Calculated properties

With r²SCAN+SOC, we obtain for ZrTi2N3 (zirconium titanium nitride) (space group P4/nmm, tetragonal) a cell volume (12 atoms) of 125.7 Å³.